Simulation summary

With r²SCAN+rVV10, we obtain for C₁₅H₁₇NO₃ (space group P2₁) a unit-cell volume of 643.0 Å³ and a number of formula units Z of 2.
With r2SCAN, we obtain for CaNiSi (calcium nickel silicide) (space group P2₁3) a unit-cell volume of 226.9 Å³ and a number of atoms in the cell of 12.
With SCAN, we obtain for Mg6SbAs3 (space group R-3m) a unit-cell volume (hexagonal axes) of 733.2 Å³ and a number of atoms in the cell of 30.
With PBEsol, we obtain for MoFeIrPb intermetallic (space group R3m) a unit-cell volume (hexagonal axes) of 189.4 Å³, a number of atoms in the cell of 12 and a volume per atom of 15.78 Å³.
Calculations on ZrSn3SSe7 (space group P3m1) with rVV10 yield a unit-cell volume of 316.5 Å³ and a number of atoms in the cell of 12.
With PET-OMat-S (machine-learned potential), we obtain for scheelite-type KTcO4 (space group I41/a) a unit-cell volume of 433.6 Å³, a number of atoms in the cell of 24 and a volume per atom of 18.07 Å³.
With HSE06, we obtain for Zr₃TaNb₈ intermetallic (space group R3m) a unit-cell volume (hexagonal axes) of 702.4 Å³ and a number of atoms in the cell of 36.
With rev-vdW-DF2, we obtain for MgVI₄ (magnesium vanadium iodide) (space group P2/m) a unit-cell volume of 196.4 Å³ and a number of atoms in the cell of 6.
Calculations on ordered Hg₀.₂Cd₀.₈Se₀.₈S₀.₂ (space group Imm2) with r²SCAN+rVV10 yield a unit-cell volume (20 atoms) of 556.0 Å³.
With PBEsol, we obtain for CaMg₂Bi₂ intermetallic (space group P3̄m1) a unit-cell volume of 147.3 Å³ and a number of formula units Z of 1.
Calculations on CsGeB₃O₇ (space group Pna2₁) with HSE06 yield a unit-cell volume of 684.0 Å³ and a number of formula units Z of 4.
Calculations on Nb6FeSn2 (space group P-62m) with PET-OMat-S (machine-learned potential) yield a unit-cell volume of 166.6 Å³, a number of formula units Z of 1 and a volume per atom of 18.51 Å³.